Calculated properties

tetragonal Sc<sub>5</sub>Co<sub>2</sub>AuIn<sub>2</sub> (P4/mbm) was studied in DFT (r2SCAN), where its heat of formation equals -0.44 eV atom⁻¹.